First-principles data

Crystal  Symmetry  Functional  Result
SiZr5  Cmmm  DFT (r2SCAN)  mean atoms-in-molecules (AIM) basin volume for Zr 20.4 Å^3; mean atoms-in-molecules (AIM) basin volume for Si 24.7 Å^3
La2RhCu  Amm2  DFT (r2SCAN)  mean atoms-in-molecules (AIM) basin volume for La 23.8 Å^3; mean atoms-in-molecules (AIM) basin volume for Rh 26.8 Å^3; mean atoms-in-molecules (AIM) basin volume for Cu 22.4 Å^3
Ga2Pt4Sr3  C2/m  DFT (r2SCAN)  mean atoms-in-molecules (AIM) basin volume for Sr 18.2 Å^3; mean atoms-in-molecules (AIM) basin volume for Pt 29.1 Å^3; mean atoms-in-molecules (AIM) basin volume for Ga 16.3 Å^3
Au2HfTe3  P2_1/m  r2SCAN+rVV10  mean atoms-in-molecules (AIM) basin volume for Au 22.8 Å^3; mean atoms-in-molecules (AIM) basin volume for Hf 14.4 Å^3; mean atoms-in-molecules (AIM) basin volume for Te 34.6 Å^3
ClF2RbSn  Cm  r2SCAN+rVV10  mean atoms-in-molecules (AIM) basin volume for Rb 26.4 Å^3; mean atoms-in-molecules (AIM) basin volume for Sn 25.0 Å^3; mean atoms-in-molecules (AIM) basin volume for Cl 33.6 Å^3; mean atoms-in-molecules (AIM) basin volume for F 16.6 Å^3
B2CrNi5O10  Pmc2_1  r2SCAN+U  mean atoms-in-molecules (AIM) basin volume for Ni 8.3 Å^3; mean atoms-in-molecules (AIM) basin volume for Cr 7.7 Å^3; mean atoms-in-molecules (AIM) basin volume for B 1.5 Å^3; mean atoms-in-molecules (AIM) basin volume for O 11.3 Å^3
AgF6InZn  P-31c  DFT (r2SCAN)  mean atoms-in-molecules (AIM) basin volume for Ag 20.5 Å^3; mean atoms-in-molecules (AIM) basin volume for Zn 8.7 Å^3; mean atoms-in-molecules (AIM) basin volume for In 11.5 Å^3; mean atoms-in-molecules (AIM) basin volume for F 15.1 Å^3
BaAgZnGa2  I-4m2  DFT (r2SCAN)  mean atoms-in-molecules (AIM) basin volume for Ba 26.3 Å^3; mean atoms-in-molecules (AIM) basin volume for Ag 23.3 Å^3; mean atoms-in-molecules (AIM) basin volume for Zn 19.6 Å^3; mean atoms-in-molecules (AIM) basin volume for Ga 22.1 Å^3
NaScGa2I6  R3  r2SCAN+rVV10  mean atoms-in-molecules (AIM) basin volume for Na 10.1 Å^3; mean atoms-in-molecules (AIM) basin volume for Sc 11.5 Å^3; mean atoms-in-molecules (AIM) basin volume for Ga 24.8 Å^3; mean atoms-in-molecules (AIM) basin volume for I 49.5 Å^3
Sr5In2P6  Pbam  r2SCAN+rVV10  mean atoms-in-molecules (AIM) basin volume for Sr 19.2 Å^3; mean atoms-in-molecules (AIM) basin volume for In 21.7 Å^3; mean atoms-in-molecules (AIM) basin volume for P 33.6 Å^3
AgBrSe2  P2_1/c  r2SCAN+rVV10  mean atoms-in-molecules (AIM) basin volume for Ag 21.0 Å^3; mean atoms-in-molecules (AIM) basin volume for Se 25.5 Å^3; mean atoms-in-molecules (AIM) basin volume for Br 33.5 Å^3
Ga3Zn2  C2/m  DFT (r2SCAN)  mean atoms-in-molecules (AIM) basin volume for Zn 15.1 Å^3; mean atoms-in-molecules (AIM) basin volume for Ga 17.4 Å^3